trigonal AlGa5As5Sb in P3m1 by r2SCAN -> C44 35.04 GPa
rhombohedral NbCrMn2O6 in R3 by r2SCAN -> total magnetic moment per atom 0.0 μB per atom